PBE+D3(BJ) run on orthorhombic CdMgBr2I2 [Pmm2, #25] finished: unit-cell volume = 214.5 Å³, number of atoms in the cell = 6, volume per atom = 35.75 Å³
r2SCAN+rVV10 run on Rb2RuTaO6 [Imm2] finished: unit-cell volume = 587.2 Å³, number of formula units Z = 4
r2SCAN+rVV10 run on orthorhombic CsNaAs2 [C2221, #20] finished: unit-cell volume = 519.4 Å³, number of formula units Z = 4, volume per atom = 32.46 Å³
r2SCAN+rVV10 run on K2Te [Fm-3m] finished: unit-cell volume (Z = 4) = 535.4 Å³
r²SCAN run on trigonal Pu2O2S [P-3m1, #164] finished: unit-cell volume (5 atoms) = 90.10 Å³, volume per atom = 18.02 Å³
r²SCAN run on trigonal Y2Rh12Si7 [P-3, #147] finished: unit-cell volume (21 atoms) = 309.8 Å³
LDA run on trigonal HgBe5S3Se3 [P3m1, #156] finished: unit-cell volume = 201.0 Å³, number of atoms in the cell = 12, volume per atom = 16.75 Å³
MACE-MPA-0 (machine-learned potential) run on Mg4ZnSe5 [R-3m] finished: unit-cell volume (hexagonal axes) = 615.6 Å³, number of atoms in the cell = 30
r²SCAN run on BaCaZnTe3 [Pnma] finished: unit-cell volume = 813.6 Å³, number of formula units Z = 4, volume per atom = 33.90 Å³
PET-OMAD-S (machine-learned potential) run on rhombohedral In2SiS [R3m, #160] finished: unit-cell volume (hexagonal axes) = 325.7 Å³, number of formula units Z = 3, volume per atom = 27.14 Å³
r²SCAN run on cubic LiYZnAl [F-43m, #216] finished: unit-cell volume = 294.4 Å³, number of atoms in the cell = 16, volume per atom = 18.40 Å³
PET-OMat-S (machine-learned potential) run on tetragonal Pb2CoZnS4 [P4/mmm, #123] finished: unit-cell volume (Z = 1) = 204.7 Å³, volume per atom = 25.59 Å³